Simulation summary

We ran DFT-r2SCAN on CeIn₅Ru (space group P4/mmm, no. 123) and found that its energy above the hull (EAH) is 2 meV per atom, its energy of cohesion is 3.60 eV per atom, its density of states at the Fermi level is 0.48 per eV per atom, its band-structure Sommerfeld coefficient γ_band is 7.91 mJ/(mol K²) and its theoretical density is 8.17 g/cm^3.
We ran DFT-r2SCAN on La2Mg4RuPt (space group Amm2) and found that its energy above the hull (EAH) is 18 meV per atom, its energy of cohesion is 3.80 eV per atom, its density of states at the Fermi level is 0.64 per eV per atom, its band-structure Sommerfeld coefficient γ_band is 12.00 mJ/(mol K²), its theoretical density is 5.95 g/cm^3 and its formation energy with SOC is -0.456 eV per atom.
We ran DFT-r2SCAN on TaNbPdAu (space group P4mm) and found that its energy above the hull (EAH) is 77 meV per atom, its energy of cohesion is 5.69 eV per atom, its density of states at the Fermi level is 1.06 per eV per atom, its band-structure Sommerfeld coefficient γ_band is 10.00 mJ/(mol K²), its theoretical density is 14.07 g/cm^3 and its formation energy with SOC is -0.232 eV per atom.
When Ba₂O₁₂Os₃Pb (space group Cm, no. 8) is calculated with DFT-r2SCAN, the energy above the hull (EAH) is 44 meV per atom, the energy of cohesion is 5.26 eV per atom, the density of states at the Fermi level is 0.07 per eV per atom, the band-structure Sommerfeld coefficient γ_band is 3.1 mJ/(mol K²), the theoretical density is 7.95 g/cm^3 and the formation energy with SOC is -1.620 eV per atom.
We ran DFT-r2SCAN on Ir₇Si₄Zr₃ (space group C2/m, no. 12) and found that its energy above the hull (EAH) is 0.0 meV per atom, its energy of cohesion is 7.16 eV per atom, its density of states at the Fermi level is 0.38 per eV per atom, its band-structure Sommerfeld coefficient γ_band is 12.5 mJ/(mol K²), its theoretical density is 13.39 g/cm^3 and its formation energy with SOC is -1.032 eV per atom.
We ran DFT-r2SCAN on Au₈Pt (space group I4/mmm, no. 139) and found that its energy above the hull (EAH) is 18 meV per atom, its energy of cohesion is 3.66 eV per atom, its density of states at the Fermi level is 0.26 per eV per atom, its band-structure Sommerfeld coefficient γ_band is 5.58 mJ/(mol K²), its theoretical density is 18.8 g/cm^3 and its formation energy with SOC is 0.020 eV per atom.
When AuCoZr₄ (space group P4/mcc, no. 124) is calculated with DFT-r2SCAN, the energy above the hull (EAH) is 67 meV per atom, the energy of cohesion is 5.44 eV per atom, the density of states at the Fermi level is 0.97 per eV per atom, the band-structure Sommerfeld coefficient γ_band is 13.74 mJ/(mol K²), the theoretical density is 8.67 g/cm^3 and the formation energy with SOC is -0.307 eV per atom.
When Al₂La₈Mg (space group Immm, no. 71) is calculated with DFT-r2SCAN, the energy above the hull (EAH) is 66 meV per atom, the energy of cohesion is 3.81 eV per atom, the density of states at the Fermi level is 1.27 per eV per atom, the band-structure Sommerfeld coefficient γ_band is 32.9 mJ/(mol K²) and the theoretical density is 5.57 g/cm^3.
We ran r2SCAN+rVV10 on Fr₃O₈Rb₂ (space group C2/m, no. 12) and found that its energy above the hull (EAH) is 44 meV per atom, its density of states at the Fermi level is 0.62 per eV per atom, its band-structure Sommerfeld coefficient γ_band is 18.8 mJ/(mol K²), its theoretical density is 5.02 g/cm^3 and its formation energy with SOC is -0.988 eV per atom.
When C₂CrFeLa (space group I4̄m2, no. 119) is calculated with DFT-r2SCAN, the energy above the hull (EAH) is 90 meV per atom, the energy of cohesion is 5.58 eV per atom, the density of states at the Fermi level is 0.44 per eV per atom, the band-structure Sommerfeld coefficient γ_band is 5.15 mJ/(mol K²) and the theoretical density is 6.92 g/cm^3.
When Pt₂RhRu (space group I4̄m2, no. 119) is calculated with DFT-r2SCAN, the energy above the hull (EAH) is 26 meV per atom, the energy of cohesion is 5.79 eV per atom, the density of states at the Fermi level is 1.05 per eV per atom, the band-structure Sommerfeld coefficient γ_band is 9.88 mJ/(mol K²), the theoretical density is 17.12 g/cm^3 and the formation energy with SOC is -0.012 eV per atom.
We ran DFT-r2SCAN on Ga₄Ir₃La₂Rh (space group P4̄m2, no. 115) and found that its energy above the hull (EAH) is 0.0 meV per atom, its energy of cohesion is 5.45 eV per atom, its density of states at the Fermi level is 0.41 per eV per atom, its band-structure Sommerfeld coefficient γ_band is 9.7 mJ/(mol K²), its theoretical density is 10.86 g/cm^3 and its formation energy with SOC is -0.835 eV per atom.